DFT (r2SCAN) run on monoclinic LiN3 (C2/m) finished: net magnetic moment = 0.00 μB per formula unit
DFT (PBEsol) run on orthorhombic TaTiO4 (Cmmm) finished: net magnetic moment = 0.59 μB per formula unit
DFT (r2SCAN) run on hexagonal Mn5Si3 (P63/mcm) finished: net magnetic moment = 14.01 μB per formula unit
r2SCAN+rVV10 run on Ag8Sn3RuTe4S8 (Fmm2) finished: net magnetic moment = 0.00 μB per formula unit